Y$_{2}$ScNi$_{2}$Bi$_{5}$ (P2$_{1}$/m)
functional: r2SCAN+rVV10
unit cell volume: 512.4 Å³
number of atoms in the cell: 20

Sr$_{6}$PtBi$_{2}$ (P$\bar{6}$2m)
functional: r²SCAN
unit cell volume: 328.9 Å³
number of formula units Z: 1
volume per atom: 36.55 Å³

Hf$_{2}$N$_{2}$S (P$\bar{3}$m1)
functional: PBEsol
unit cell volume (5 atoms): 69.37 Å³

AgPdO2 (Pmmm)
functional: LDA
unit cell volume (Z = 1): 52.17 Å³